DFT results

Formula, Symmetry, Theory, Result
La4CuO7, #12, r2SCAN, elastic constant C11 218 GPa; elastic constant C12 129 GPa; elastic constant C13 87.4 GPa; elastic constant C22 230 GPa; elastic constant C23 71.2 GPa; elastic constant C33 166 GPa
Cu5Ge2Se7, #5, r2SCAN, elastic constant C44 38.9 GPa; elastic constant C55 24.8 GPa; elastic constant C66 39.8 GPa; elastic constant C15 -10.4 GPa; elastic constant C25 0.4 GPa; elastic constant C35 8.6 GPa
RhPb, #191, r2SCAN, elastic constant C11 206 GPa; elastic constant C12 96.6 GPa; elastic constant C13 74.1 GPa; elastic constant C33 226 GPa; elastic constant C44 49.1 GPa
ZrZnIn, Cmmm, r2SCAN, elastic constant C11 169 GPa; elastic constant C12 60.6 GPa; elastic constant C13 78.5 GPa; elastic constant C22 163 GPa; elastic constant C23 63.7 GPa; elastic constant C33 156 GPa
La2ZrSe5, #62, r²SCAN+rVV10, elastic constant C44 51.9 GPa; elastic constant C55 26.6 GPa; elastic constant C66 45.3 GPa
Ca2Mn2P2N, #12, r2SCAN, elastic constant C44 47.2 GPa; elastic constant C55 51.3 GPa; elastic constant C66 39.7 GPa; elastic constant C15 -5.6 GPa; elastic constant C25 15.0 GPa; elastic constant C35 -11.0 GPa
NiAs-type nickel bismuthide, #194, r2SCAN, elastic constant C11 150 GPa; elastic constant C12 74.0 GPa; elastic constant C13 81.4 GPa; elastic constant C33 144 GPa; elastic constant C44 52.3 GPa
Y5NbRu6, #71, r2SCAN, elastic constant C11 210 GPa; elastic constant C12 75.9 GPa; elastic constant C13 116 GPa; elastic constant C22 242 GPa; elastic constant C23 79.8 GPa; elastic constant C33 208 GPa
SrNiGe, Pnma, r2SCAN, elastic constant C11 73.9 GPa; elastic constant C12 15.6 GPa; elastic constant C13 35.0 GPa; elastic constant C22 173 GPa; elastic constant C23 25.8 GPa; elastic constant C33 85.5 GPa
Au2SiTe3, #9, r²SCAN+rVV10, elastic constant C44 24.2 GPa; elastic constant C55 10.7 GPa; elastic constant C66 16.1 GPa; elastic constant C15 3.9 GPa; elastic constant C25 0.1 GPa; elastic constant C35 3.6 GPa
C6H12Br2N4NiO2, #14, r²SCAN+rVV10, elastic constant C44 7.2 GPa; elastic constant C55 5.9 GPa; elastic constant C66 8.0 GPa; elastic constant C15 0.9 GPa; elastic constant C25 0.3 GPa; elastic constant C35 -0.7 GPa
C7H3BrFNO3, #4, r²SCAN+rVV10, elastic constant C11 18.7 GPa; elastic constant C12 15.4 GPa; elastic constant C13 16.3 GPa; elastic constant C22 28.6 GPa; elastic constant C23 8.3 GPa; elastic constant C33 26.5 GPa
Ta2Ga3Al, #12, r2SCAN, elastic constant C11 188 GPa; elastic constant C12 101 GPa; elastic constant C13 80.8 GPa; elastic constant C22 169 GPa; elastic constant C23 100 GPa; elastic constant C33 250 GPa
C7H5Cl2NO, Cc, r²SCAN+rVV10, elastic constant C44 6.5 GPa; elastic constant C55 10.3 GPa; elastic constant C66 6.4 GPa; elastic constant C15 3.1 GPa; elastic constant C25 4.6 GPa; elastic constant C35 3.4 GPa
Hf4InAl, #12, r2SCAN, elastic constant C11 189 GPa; elastic constant C12 62.4 GPa; elastic constant C13 66.4 GPa; elastic constant C22 198 GPa; elastic constant C23 89.2 GPa; elastic constant C33 190 GPa
Hf3GeAs2, #71, r2SCAN, elastic constant C44 47.0 GPa; elastic constant C55 134 GPa; elastic constant C66 47.2 GPa
kappa-Zr9Mo4B, -, r2SCAN, elastic constant C11 194 GPa; elastic constant C12 110 GPa; elastic constant C13 97.6 GPa; elastic constant C33 224 GPa; elastic constant C44 47.6 GPa
Ba3GaSb, #12, r²SCAN+rVV10, elastic constant C44 13.0 GPa; elastic constant C55 9.9 GPa; elastic constant C66 8.9 GPa; elastic constant C15 -6.3 GPa; elastic constant C25 -0.9 GPa; elastic constant C35 -3.8 GPa
Sr2YMoO6, #12, r²SCAN+U, elastic constant C44 51.1 GPa; elastic constant C55 87.8 GPa; elastic constant C66 43.2 GPa; elastic constant C15 16.8 GPa; elastic constant C25 -20.8 GPa; elastic constant C35 -21.7 GPa
Rb2KRhH6, Fm-3m, r2SCAN, elastic constant C11 50.0 GPa; elastic constant C12 14.6 GPa; elastic constant C44 16.7 GPa
PtCuAu6, #123, r2SCAN, elastic constant C11 214 GPa; elastic constant C12 137 GPa; elastic constant C13 155 GPa; elastic constant C33 184 GPa; elastic constant C44 33.4 GPa; elastic constant C66 13.6 GPa
Sc6CN2, #12, r2SCAN, elastic constant C44 53.3 GPa; elastic constant C55 90.8 GPa; elastic constant C66 72.3 GPa; elastic constant C15 -1.9 GPa; elastic constant C25 18.2 GPa; elastic constant C35 26.9 GPa
BaMo(AsO4)2, #147, r²SCAN+U, elastic constant C11 94.7 GPa; elastic constant C12 25.4 GPa; elastic constant C13 32.9 GPa; elastic constant C33 67.0 GPa; elastic constant C44 25.9 GPa; elastic constant C14 3.5 GPa
C12H8CoCuN8O4, C2/c, r²SCAN+rVV10, elastic constant C11 63.4 GPa; elastic constant C12 46.2 GPa; elastic constant C13 16.3 GPa; elastic constant C22 53.2 GPa; elastic constant C23 6.4 GPa; elastic constant C33 16.4 GPa